DFT results

Calculations on Mg5S6 (R-3m, no. 166) with HSE06 yield a volume of the unit cell (hexagonal axes) of 600.6 Å³ and a number of atoms in the cell of 33.

With PBEsol, we obtain for NaN3 (C2/m) a volume of the conventional unit cell (8 atoms) of 115.4 Å³.

With PBE, we obtain for GdB6 (gadolinium hexaboride) (Pm-3m, no. 221) a unit-cell volume of 69.59 Å³ and a number of atoms in the cell of 7.

Calculations on CaIn2Ge2 (P-3m1, no. 164) with r²SCAN yield a unit-cell volume (5 atoms) of 125.3 Å³.

With PET-OMat-S (machine-learned potential), we obtain for NbP (niobium phosphide) (P-6m2, no. 187) a unit cell volume of 32.42 Å³ and a number of atoms in the cell of 2.

Calculations on LuAu4 (I4/m, no. 87) with r²SCAN yield a cell volume of 185.4 Å³ and a number of formula units Z of 2.

With r2SCAN+rVV10, we obtain for PbHgSb2Te4 (R-3m, no. 166) a unit cell volume (hexagonal axes) of 768.0 Å³ and a number of formula units Z of 3.

With PBEsol, we obtain for TiNbMoGa (P4mm, no. 99) a cell volume V of 63.07 Å³, a number of formula units Z of 1 and a volume per atom of 15.77 Å³.

With r2SCAN+rVV10, we obtain for HgIn2NbF6 (R-3, no. 148) a cell volume (hexagonal axes, 30 atoms) of 529.2 Å³.

With MACE-MPA-0 (machine-learned potential), we obtain for FePd4Co4 (C2/m, no. 12) a volume of the unit cell of 240.0 Å³ and a number of atoms in the cell of 18.

Calculations on Ti2CuAl3 (P63/mmc, no. 194) with PET-OMat-S (machine-learned potential) yield a unit cell volume (Z = 2) of 184.2 Å³ and a volume per atom of 15.35 Å³.

Calculations on Ca3Hf3Al2C2 (P-4m2, no. 115) with PET-OMat-S (machine-learned potential) yield a conventional cell volume of 206.0 Å³ and a number of formula units Z of 1.

With PET-OMat-S (machine-learned potential), we obtain for LuPdAl (Pnma) a unit cell volume (Z = 4) of 230.2 Å³.

With r²SCAN, we obtain for NaCdF3 (R3c) a volume of the conventional unit cell (hexagonal axes, Z = 6) of 426.0 Å³.

With HSEsol, we obtain for KBeP (P-6m2, no. 187) a unit-cell volume of 60.99 Å³, a number of atoms in the cell of 3 and a volume per atom of 20.33 Å³.

Calculations on tetragonal BaO2 (I4/mmm) with HSE06+D3 yield a unit cell volume of 95.82 Å³ and a number of formula units Z of 2.